crystal  symmetry  functional  remark  result
Cu2Co3In3  P-62m  optPBE-vdW  another spin order may be lower  total spin moment per formula unit 3.45 μB
Mn4Pd  I4/mmm  PBEsol  not the ground state  net moment 2.32 μB/formula unit
SrNi3Ga2  P6/mmm  r2SCAN  -  total spin moment 0.00 μB/formula unit
LiCo(PO4)(OH)  P-1  r2SCAN+U  -  magnetic moment 0.00 μB per formula unit
LiZn2ScS4  P-3m1  r2SCANh  -  net magnetic moment 0.00 μB per formula unit
Cu6P2Se5S3  Pm  r2SCAN  -  total magnetic moment 0.00 μB per formula unit
Cr7Ir  P4/mmm  r2SCAN  doubtful; another spin order may be lower  magnetic moment 3.07 μB/formula unit
ScCoGa4Ge  P4/mmm  r2SCAN  -  magnetic moment 0.00 μB per formula unit
MnPtO4  I4_1md  r2SCAN+U  -  net magnetic moment 0.00 μB per formula unit
SrCo2Si2  Fddd  r2SCAN  -  magnetic moment per formula unit 0.00 μB
Bi2ScFeO6  Cm  PBE  another spin order may be lower  net moment 5.0 μB/formula unit
CsPt2P2  I4/mmm  PBE  -  magnetic moment 0.00 μB/formula unit
Er6YS8  Fm-3m  r2SCAN+rVV10  4f moments left out  magnetic moment 0.00 μB per formula unit
CoSn(PO4)2  C2/m  r2SCAN+U  -  total spin moment per formula unit 0.00 μB
Sc3Zr2Ga3  P6_3/mcm  r2SCAN  -  magnetic moment per formula unit 0.00 μB
Nb2Fe3Al3  R-3m  r2SCAN  -  total spin moment 0.00 μB/formula unit